At the HSE12s level, Ti6PtAl (Pm-3) shows a calculated bandgap energy of 0.00 eV.